First-principles data

When Zn4TaSc (space group P63mc) is calculated with r²SCAN-L, the unit cell volume (12 atoms) is 187.2 Å³.

When wurtzite indium(III) nitride (space group P63mc) is calculated with SCAN, the volume of the unit cell is 62.37 Å³ and the number of formula units Z is 2.